Computed values

DFT-r2SCAN predicts that ScCr₆Si₆ (P6/mmm) has a shear modulus G of 136 GPa, a tensile modulus of 335 GPa, a Poisson ratio (ν) of 0.23, a crystal density of 5.23 g cm⁻³, a bulk modulus (K) of 204 GPa and a universal elastic anisotropy (AU) of 0.12.
DFT-r2SCAN gives CuAgZnAl (P4mm) a shear modulus G of 31.8 GPa, a tensile modulus of 87.3 GPa, a Poisson ratio (ν) of 0.37, a crystal density of 7.70 g cm⁻³, a bulk modulus (K) of 111 GPa and a universal elastic anisotropy (AU) of 25.
DFT-r2SCAN gives CoPtSn4 (R-3m) a shear modulus G of 38.7 GPa, a tensile modulus of 104 GPa, a Poisson ratio (ν) of 0.34, a crystal density of 9.66 g cm⁻³, a bulk modulus (K) of 107 GPa and a universal elastic anisotropy (AU) of 0.10.
DFT-r2SCAN predicts that Y4Pd12Al (Im-3m) has a shear modulus G of 45.0 GPa, a tensile modulus of 122 GPa, a Poisson ratio (ν) of 0.35, a crystal density of 9.36 g cm⁻³, a bulk modulus (K) of 138 GPa and a universal elastic anisotropy (AU) of 0.00.